DFT results

DFT (r2SCAN) predicts that FeLu₂B₆ (space group Pbam) has a mean atoms-in-molecules (AIM) basin volume for Lu of 11.7 Å3, a mean atoms-in-molecules (AIM) basin volume for Fe of 10.2 Å3 and a mean atoms-in-molecules (AIM) basin volume for B of 8.9 Å3.
DFT (r2SCAN) gives CoEuSiN (space group P4/nmm) a Fermi-level density of states of 0.72 per eV per atom.
DFT (r2SCAN) predicts that Al₂Ga₇Y₃ (space group Cmmm) has an occupation n_3p per Al atom of 2.1 and an occupied Al 3p band centre relative to E_F of -4.11 eV.
DFT (r2SCAN) gives a (100)-oriented rocksalt LaS surface a r2SCAN-calculated energy of nondissociative adsorption of N₂ of -0.29 eV.
DFT (r2SCAN) predicts that ScTi2Co2 (space group I4/mmm) has a cell volume per atom of 15.8 Å³/atom.
r²SCAN+rVV10 with HSE06 band edges gives ML ZrSe₂ on a VSe₂ electrode (remark: this method failed a lab check: a barrier's change between two contacts, against spectra) an E_c − E_F at the interface of 0.349 eV and an E_F − E_v at the interface of 0.693 eV.
DFT (r2SCAN) gives Pt₂Rh₂Ca₃Ge₄ (space group Immm) an EFG tensor eigenvalue V_zz for Rh of 4.17 ×10²¹ V/m² and an EFG asymmetry parameter η at the Rh site of 0.02.
DFT (r2SCAN) gives Mo₄AlTe₄Se₄ (space group F-43m) a m_e* of 9.00 m₀.
r²SCAN+D4 gives AgKRbSb (space group Ama2) a mean electronic dielectric constant ε_∞ of 6.250 and a polarization-averaged long-wavelength refractive index of 2.500.
DFT (r2SCAN) predicts that ZrY₂N₃ (space group I4/mmm) has an Im ε_inter at ħω = 0.5 eV of 0.16, an Im ε_inter at ħω = 0.75 eV of 0.13, an Im ε_inter at ħω = 1 eV of 0.31, an Im ε_inter at ħω = 1.25 eV of 0.93, an Im ε_inter at ħω = 1.5 eV of 1.0 and an Im ε_inter at ħω = 2 eV of 0.29.
r²SCAN+rVV10 predicts that Ca₄Sb₂Te (space group I-42d) (at a temperature of 300 K) has a κ_L,a of 1.7 W m-1 K-1, a κ_L,b of 1.7 W m-1 K-1 and a lattice thermal conductivity along the c axis of 1.9 W m-1 K-1.
DFT (r2SCAN) predicts that SnMg₄Ba₂Ge₃ (space group P-4m2) has a Ba 5d PDOS at E_F (states/eV/Ba atom) of 0.11, a Sn 5s PDOS at E_F (states/eV/Sn atom) of 0.038, a Sn 5p PDOS at E_F (states/eV/Sn atom) of 0.37, a Ge 4s PDOS at E_F (states/eV/Ge atom) of 0.021 and a Ge 4p PDOS at E_F (states/eV/Ge atom) of 0.39.